Calculated properties

We ran DFT (PBE) on MoO3 (P4/nmm) and found that its ρ is 4.015 g/cc, its mean nearest-neighbour distance is 1.802 Å, its length of lattice vector a is 5.273 Å, its c is 4.282 Å and its average nearest-neighbor distance around Mo (CN = 5) is 1.863 Å. When MoO3 (Pnma) is measured, the density is 4.696 g/cm³ (299 K).
When MnNi6AlH (F-43m, no. 216) is calculated with DFT (r2SCAN), the ρ is 7.96 g/cc, the formation energy ΔE_cp relative to the most competing phases is 34 meV/atom, the atomization energy per atom is 4.40 eV atom⁻¹ and the D(E_F) is 0.58 per eV per atom.
When Mn3Cu3BAs2 (P-62m, no. 189) is calculated with DFT (r2SCAN), the ρ is 7.15 g/cc, the atomization energy per atom is 3.82 eV atom⁻¹ and the D(E_F) is 0.281 per eV per atom.
When RbCaIrH6 (P63mc, no. 186) is calculated with DFT (r2SCAN), the ρ is 4.30 g/cc, the formation energy ΔE_cp relative to the most competing phases is 19 meV/atom and the atomization energy per atom is 3.22 eV atom⁻¹.
We ran DFT (r2SCAN) on Sr3N2Te (P21/c, no. 14) and found that its ρ is 4.65 g/cc, its formation energy ΔE_cp relative to the most competing phases is 96 meV/atom, its atomization energy per atom is 3.95 eV atom⁻¹ and its D(E_F) is 0.04 per eV per atom.
We ran r²SCAN+U+rVV10 on NaMnTiBr6 (P312, no. 149) and found that its ρ is 4.01 g/cc and its formation energy ΔE_cp relative to the most competing phases is 16 meV/atom.
When OsB3 (P-6m2) is calculated with DFT (r2SCAN), the ρ is 11.11 g/cc, the formation energy ΔE_cp relative to the most competing phases is 103 meV/atom, the atomization energy per atom is 6.74 eV atom⁻¹ and the D(E_F) is 0.41 per eV per atom.
When NbGaAl2 (I4/mmm, no. 139) is calculated with DFT (r2SCAN), the ρ is 5.70 g/cc, the atomization energy per atom is 4.58 eV atom⁻¹ and the D(E_F) is 0.088 per eV per atom.
We ran r²SCAN+rVV10 on Cu2WTe4 (I-42m, no. 121) and found that its ρ is 7.01 g/cc, its formation energy ΔE_cp relative to the most competing phases is 34 meV/atom and its atomization energy per atom is 3.87 eV atom⁻¹.
When KLi2Cu3As2 (R-3m, no. 166) is calculated with r²SCAN+rVV10, the ρ is 4.63 g/cc, the formation energy ΔE_cp relative to the most competing phases is 172 meV/atom, the atomization energy per atom is 3.11 eV atom⁻¹ and the D(E_F) is 0.20 per eV per atom.
When HfZrPd (P4/mbm, no. 127) is calculated with DFT (PBE), the ρ is 10.37 g/cc, the formation energy ΔE_cp relative to the most competing phases is 43 meV/atom, the atomization energy per atom is 5.90 eV atom⁻¹ and the D(E_F) is 1.13 per eV per atom.
We ran DFT (r2SCAN) on KV2F6 (P4/mmm, no. 123) and found that its ρ is 3.32 g/cc, its formation energy ΔE_cp relative to the most competing phases is -5 meV/atom, its atomization energy per atom is 4.92 eV atom⁻¹ and its D(E_F) is 0.56 per eV per atom.
We ran DFT (r2SCAN) on Cs3MoO3 (R-3) and found that its ρ is 4.97 g/cc, its formation energy ΔE_cp relative to the most competing phases is 36 meV/atom and its atomization energy per atom is 4.00 eV atom⁻¹.
We ran DFT (r2SCAN) on Ca3N (P-3m1, no. 164) and found that its ρ is 2.00 g/cc, its formation energy ΔE_cp relative to the most competing phases is 36 meV/atom, its atomization energy per atom is 3.40 eV atom⁻¹ and its D(E_F) is 0.41 per eV per atom.
When wurtz-stannite CZGSe is calculated with DFT (r2SCAN), the ρ is 5.54 g/cc, the formation energy ΔE_cp relative to the most competing phases is 11 meV/atom and the atomization energy per atom is 3.34 eV atom⁻¹. Experiment gives Cu2ZnGeSe4 (tetragonal) a density of 5.52 g/cm³ (calculated from X-ray cell).
When CoCuAl2 (Fm-3m, no. 225) is calculated with DFT (r2SCAN), the ρ is 6.02 g/cc, the atomization energy per atom is 4.29 eV atom⁻¹ and the D(E_F) is 0.38 per eV per atom.